Formula & Space group & Case & Theory & Remark & Energy of formation [eV] \\
\hline
NaSrBO$_3$ & P2$_1$/c & neutral missing B atom, 48-atom host supercell, chemical potentials taken from the elemental phases & PBEsol & - & 10.25 \\
Co2NiAl & I-4m2 & neutral Ni-on-Co antisite (site 2 of 2), 32-atom cell, from the pure elements & HSE06 & doubtful: it includes the strain energy of another functional's geometry & 0.00 \\
BaScP$_2$O$_8$ & P-3m1 & neutral missing O atom (3-fold site), 36-atom host supercell, chemical potentials taken from the elemental phases & r2SCAN & - & 0.53 \\
Sc$_3$RuGa$_2$Al$_3$ & P31m & neutral H interstitial, 27-atom host supercell, chemical potentials taken from the elemental phases & r2SCAN & doubtful: a label or description may not fit the structure that was computed & -0.31 \\
ZnAl$_2$Se$_4$ & P-42m & neutral missing Al atom, 56-atom host supercell, chemical potentials taken from the elemental phases & PBEsol & - & 4.01 \\
MgZrTiO$_5$ & Cm & neutral missing Zr atom (site 2 of 2), 48-atom host supercell, chemical potentials taken from the elemental phases & r2SCAN & - & 16.94 \\
ZrTaN & P4/nmm & neutral missing Zr atom, zirconium chemical potential at its upper limit & r2SCAN & - & 3.80 \\
Ti$_2$Al & P6$_3$/mmc & neutral Ti-on-Al antisite, supercell size: 36 atoms, chemical potential limit: Al-rich & r2SCAN+rVV10 & - & 1.94 \\
W$_2$MoSe$_3$S$_3$ & Cmc2$_1$ & neutral missing W atom, tungsten chemical potential at its upper limit & r2SCAN+rVV10 & - & 6.12 \\
HfTiO$_4$ & P1 & neutral missing Ti atom, Wyckoff position 1a at (0.0, 0.38, 0.24), Ti-rich limit & r2SCAN & - & 14.31 \\
B-Ta2O5 & C2/c & neutral Ta vacancy, Ta-rich & r2SCAN & - & 14.85 \\
In3Al5PAs7 & Pm & neutral As-on-In antisite (site 2 of 3), 32-atom cell, from the pure elements & LDA & doubtful: it includes the strain energy of another functional's geometry & 1.64 \\